Calculated properties

| Crystal | Symmetry | System | Functional | Remark | Surface energy γ [J/m²] |
|---|---|---|---|---|---|
| La3TlC | Pm-3m | (110) surface, ending in half a plane of La over LaTlC | r2SCAN | - | 0.79 |
| Ti2NbMo2 | No. 139 | (001) surface | r2SCAN | - | 1.56 |
| B1 scandium phosphide | - | (110) surface, top layer a half-occupied layer of ScP, then ScP | r2SCAN | - | 1.31 |
| Mo2CoNiSi2 | R3m | (11-20) surface, 7.7 Å film | HSE06 | doubtful: it includes the strain energy of another functional's geometry | 2.01 |